Simulation summary

orthorhombic UI2Cl (Cmcm, orthorhombic) | r2SCAN+rVV10 | Cl NQCC (absolute value) 9.87 MHz | highest nuclear quadrupole resonance frequency of chlorine 4.99 MHz